Formula	Symmetry	System	Functional	Remark	Result
SrPd3Bi2	C2/m	-	r2SCAN meta-GGA	-	density of states at the Fermi level with spin-orbit coupling 0.45 per eV per atom
TiTaC2	P4/mmm	neutral Ti vacancy, 32-atom cell	AM05	-	electronic density of states near the Fermi level (within about 0.4 eV) 0.267 states/eV per atom
wurtzite AlAs	P63mc	+2.4% uniaxial strain along [0001], other dimensions held	r2SCAN meta-GGA	-	E(ε) − E(0) 6.421 meV per atom; axial stress under uniaxial loading (tensile positive) 3.699 GPa
Ni₂Pd₃	C2/c	neutral missing Ni atom (v_Ni), Ni-rich	r2SCAN meta-GGA	-	ΔEf 1.08 eV
GeSb₄S₇	P3̄m1	-	r2SCAN+rVV10	has imaginary modes	frequency of the most unstable phonon mode -90 cm⁻¹; frequency of the highest phonon mode 292 cm⁻¹
CaMn(CO3)2	R-3	(0001) surface, ending in half a plane of Ca over CO3	r2SCAN+U	-	filled surface-state level above Ev 0.43 eV; surface LUMO depth below the bulk conduction band minimum 0.21 eV; direction-averaged surface stress (tensile positive) 0.2 N/m
K₃Ge₂I₇	I4/mmm	-	r2SCAN+rVV10	-	distance between the nearest germanium and iodine atoms 2.88 Å; distance between the nearest potassium and iodine atoms 3.46 Å
Sr₃WN₄	Pmn2₁	vanadium-on-W substitution	r2SCAN with HSE06 band edges	-	N_unpaired (q = +1) 2; N_unpaired (q = 0) 1; N_unpaired (q = -1) 0.00
Zr₃SSe₅	P3m1	+2% biaxial strain in the (0001) plane, other dimensions held	r2SCAN+D3(BJ)	-	wavenumber of the lowest-lying optical phonon at the Brillouin zone centre (negative if imaginary) 19.41 cm⁻¹
Hf₉W₄Se	P6₃/mmc	-	r2SCAN meta-GGA	-	bulk modulus B 141 GPa
BaAg₂O₂	I4₁/amd	-	HSE06 hybrid DFT	-	computed min. direct gap 3.06 eV; computed band gap in the presence of spin-orbit coupling 2.98 eV
CrCoSi	Pnma	(101) face	r2SCAN meta-GGA	-	E_surf 2.32 J/m^2
Tl₂Pa₃Se₈	C2/m	-	r2SCAN+rVV10	-	net spin magnetisation including spin-orbit coupling 0.82 μB per formula unit
Sm₂Ru₃Si₅	P4/mnc	-	r2SCAN meta-GGA	-	distance between the nearest ruthenium and silicon atoms 2.41 Å; distance between the nearest samarium and silicon atoms 2.86 Å
Mg₂MnTaO₆	P1	-	r2SCAN+U	-	centroid of the Mg-projected phonon DOS 324 cm⁻¹; centroid of the Mn-projected phonon DOS 277 cm⁻¹; centroid of the Ta-projected phonon DOS 176 cm⁻¹; centroid of the O-projected phonon DOS 451 cm⁻¹
Ca(PF₆)F	P1̄	-	r2SCAN + spin-orbit coupling	-	r2SCAN Eg w/ SOC 8.35 eV
Ag3In2V3O12	Ia-3d	temperature: 300	Boltzmann equation in PET-MAD, on a structure that the potential relaxed and DFT didn't	-	proportion of lattice thermal conductivity due to interband phonon tunnelling at 300 K (Boltzmann transport, machine-learned interatomic potential) 54.66 %; fraction of the scattering of heat-carrying phonons arising from four-phonon (4ph) processes at 300 K in a Boltzmann transport calculation with a machine learning interatomic potential (MLIP) 19.4 %; phonon mean free path at which the normalized cumulative κL reaches 0.5 (BTE with an MLFF, T = 300 K) 10.2 nm; lattice thermal conductivity along the a axis at 300 K from the Boltzmann transport equation with a machine learning interatomic potential 1.19 W/mK; lattice thermal conductivity κb at 300 K from BTE calculations with an ML potential 1.19 W/mK; κL,c(300 K) from MLIP + phonon BTE 1.19 W/mK
FeRuPt₆	C2/m	-	r2SCAN meta-GGA	-	electric field gradient Vzz at Fe -1.12 ×10²¹ V/m²; iron electric field gradient (EFG) asymmetry parameter 0.39; electric field gradient Vzz at Ru 3.01 ×10²¹ V/m²; ruthenium electric field gradient (EFG) asymmetry parameter 0.67; magnitude of CQ(Ru) 33.5 MHz; maximum ruthenium nuclear quadrupole resonance (NQR) frequency 9.36 MHz
Ti₁₆C₅N₃	Cm	-	r2SCAN meta-GGA	-	second-order elastic constant C44 63.9 GPa; second-order elastic constant C55 64.3 GPa; second-order elastic constant C66 92.3 GPa; second-order elastic constant C15 -9.3 GPa; second-order elastic constant C25 1.1 GPa; second-order elastic constant C35 -0.4 GPa
Ag₅Sn	R32	-	r2SCAN meta-GGA	-	volume 18.2 Å3/atom
IrRhIn₂	Pmmm	-	GGA-PBEsol	-	Hill-averaged Poisson ratio 0.348; longitudinal wave velocity of the polycrystalline aggregate 4.520 km s⁻¹; speed of sound (shear waves, polycrystal) 2.183 km s⁻¹; Debye temperature ΘD from the average sound velocity 287.6 K
La₂MnAgAs₂O₂	P4̄m2	at 600 K	r2SCAN meta-GGA	-	median phonon group velocity (heat-carrying modes, minimum-κ direction) 2.1 km s⁻¹; median relaxation time τ of the heat carriers in the most thermally resistive direction 16 ps
Sr2Ni5B4	C2/m	-	r2SCAN meta-GGA	-	bulk modulus B 126 GPa
In₂SnO₅	Cmcm	Sn-on-In antisite (Sn_In)	HSE06 hybrid DFT	-	trap level Et − Ev (+1/0) 2.89 eV; trap depth Ec − Et (+1/0) 0.03 eV